First-principles data

crystal & symmetry & case & method & remark & result \\
\hline
3C-silicon carbide & F$\bar{4}$3m, No. 216 & Br diffusing interstitially, singly positive & r2SCAN & r2SCAN's barrier changed by -0.31 eV from the smaller supercell to the larger, so it may not be converged in the cell's size; In r2SCAN a form with the displaced host atom further from the guest, or the host further rearranged, lies up to 0.4 eV below the lowest compact form & migration barrier (in all three dimensions) 1.43 eV \\
zirconium silicate (ZrSiO$_{4}$) & I4$_{1}$/amd, No. 141 & defect pair of F at the O position and N at the O position & r2SCAN & the host may rearrange around F_O–N_O(-2); the host may rearrange around F_O(-1) & binding energy (positive if they attract) (F_O(-1) + N_O(-1) → F_O–N_O(-2)) -0.18 eV \\
CdHgSeTe & R3m, No. 160 & +3% equibiaxial strain in (0001) & PBEsol & - & lowest optical phonon at the zone centre (negative if imaginary) 20.37 cm⁻¹ \\
ScSb$_{3}$Te$_{6}$ & R$\bar{3}$m, No. 166 & Zr at the Sc position, under the most favorable growth conditions for the defect & r²SCAN+rVV10 with HSE06 band edges & further charges may be stable & formation energy with Fermi level in mid gap 0.53 eV \\
Sc$_{2}$Pt$_{4}$AlGe & Amm2, No. 38 & neutral antisite Al on the Pt sublattice (next to 1 Al, 2 Ge, 4 Pt and 4 Sc), supercell size: 24 atoms & LDA & - & density of states within about 0.4 eV of the Fermi level 0.365 states/eV per atom \\
half-Heusler MgPdSb & - & - & PBEsol+SOC & - & superconducting temperature at other mu star (0.10) 0.17 K; superconducting temperature at other mu star (0.16) 0.00 K \\
MnSn$_{2}$O$_{6}$ & Pbcn, No. 60 & (210) facet & r2SCAN & - & surface energy 1.56 J/m² \\
RbClF2 & C2/m & - & PBEsol & - & calculated smallest direct gap 3.651 eV \\
silver cobalt oxide (10$\bar{1}$2) on a magnesium selenide (100) substrate & - & - & r²SCAN+rVV10 & - & work of separation 1.02 J/m²; shortest distance across 1.95 Å; interface dipole 0.44 eV \\
MoIrSi & Pnma, No. 62 & neutral antisite Mo on the Ir sublattice, 24-atom cell, μ$_{i}$ = μ$_{i}$(pure element) & LDA & doubtful: it includes the strain energy of another functional's geometry & formation energy 1.36 eV \\
CsBiCdTe3 & Cmcm & - & r²SCAN+SOC & - & r2SCAN gap with the coupling 0.53 eV \\
LaPtAl$_{6}$ & P4/mmm, No. 123 & - & r2SCAN & - & interband ε2 (3 eV) 18; interband ε2 (5 eV) 7.3 \\
Sc$_{2}$VPt$_{9}$ & P4/mmm, No. 123 & - & r2SCAN & - & volume 15.4 Å³ per atom \\
CsScO$_{2}$ & I$\bar{4}$2d, No. 122 & - & r2SCAN & - & energy above hull 0.0 meV/atom; cohesive energy 5.51 eV/atom; density 4.21 g/cm³ \\
Rb$_{2}$XeF$_{8}$ & Imm2, No. 44 & - & r²SCAN+SOC & - & valence spin splitting 2 meV; conduction spin splitting 20 meV; conduction spin splitting coefficient α 0.16 eV Å \\
perovskite lanthanum rhodate & - & C at the O position, multiplicity 4, Wyckoff letter c, fractional position 0.48, 0.25, 0.6 & HSE06 & further charges may be stable & transition level above valence band (+1/0) 1.10 eV; transition level below conduction band (+1/0) 1.04 eV; transition level above valence band (0/-1) 1.74 eV; transition level below conduction band (0/-1) 0.39 eV \\
melt-quenched amorphous Si$_{0.79}$K$_{0.21}$O$_{1.685}$ & - & - & r²SCAN+rVV10 & a learned potential made the glass & harmonic heat capacity (100 K) 0.302 J/(g K); harmonic heat capacity (150 K) 0.442 J/(g K); harmonic heat capacity (200 K) 0.557 J/(g K); harmonic heat capacity (250 K) 0.652 J/(g K); harmonic heat capacity (300 K) 0.732 J/(g K); harmonic heat capacity (400 K) 0.853 J/(g K) \\
Ba3Sc2O5Se & P4/mmm & at 300 K & r2SCAN & - & lattice thermal conductivity 3.6 W/(m K); isotopically pure lattice thermal conductivity 3.6 W/(m K); lattice thermal conductivity in 100 nm grains 2.8 W/(m K); lattice thermal diffusivity 1.8 mm²/s; isochoric heat capacity 1.96 MJ/(m³ K); heat capacity weighted anharmonic linewidth percent of frequency 2.2 \\
Cu$_{2}$HgSiTe$_{2}$Se$_{2}$ & Fmm2, No. 42 & - & r²SCAN+rVV10 & - & formation energy -0.22 eV per atom \\
BaPt$_{4}$B$_{4}$ & I4/m, No. 87 & - & r2SCAN & - & field gradient Vzz (Ba) 14.0 ×10²¹ V/m²; field gradient's asymmetry (Ba) 0.00; quadrupole coupling size (Ba) 80.0 MHz; highest NQR line (Ba) 40.0 MHz; field gradient's asymmetry (B) 0.98 \\
Rb2AgVS4 & Fddd & - & revPBE+D3 & - & formation energy -0.92 eV per atom \\
Rb$_{3}$PdO$_{2}$ & Pnnm, No. 58 & - & r2SCAN & - & shear modulus 11 GPa; Young's modulus 28 GPa \\
GeS2 & Pna21 & on the lattice of SiS2 & r2SCAN & without LO-TO splitting & highest zone-center phonon frequency 429 cm⁻¹ \\
Rh$_{4}$Co & C2/m, No. 12 & - & LDA & - & net magnetic moment 0.34 μB per atom \\
CdIn$_{2}$GeN$_{4}$ & P$\bar{4}$2m, No. 111 & - & HSE06 & - & calculated least direct gap 0.84 eV; calculated band gap with spin-orbit coupling 0.84 eV \\
lanthanum dihydride (111) on a hexagonal boron nitride (0001) substrate & - & - & r²SCAN+rVV10 & - & shortest distance across 2.81 Å; interface dipole 0.45 eV \\
CaCoIr$_{2}$Ga$_{4}$ & R$\bar{3}$m, No. 166 & - & r2SCAN & - & bulk modulus 103 GPa \\
BaZnGa & P$\bar{6}$m2, No. 187 & - & r2SCAN & - & colour CIELAB (L*) 76; colour CIELAB (a*) 6; colour CIELAB (b*) 11; colour CIELAB (C*) 13 \\
P4/mmm FePd(001) on R-3c LaAlO3(01-12), fit 3 & - & - & r²SCAN+rVV10 & - & shortest distance across 2.03 Å \\
RbPu$_{2}$Cl$_{5}$ & I4/mcm, No. 140 & - & r²SCAN+U & - & magnetisation 0.62 T \\
ordered Hf$_{0.5}$Ti$_{0.5}$Bi$_{2}$ & I422, No. 97 & - & r²SCAN+rVV10 & - & shear modulus 37.1 GPa; Young's modulus 97.0 GPa; Poisson ratio 0.31; density 11.8 g/cm³; hydrostatic bulk modulus 83.1 GPa; universal anisotropy index 0.57 \\
Y$_{4}$SnGe$_{2}$ & I$\bar{4}$2d, No. 122 & - & HSE06 & - & calculated band gap 0.00 eV \\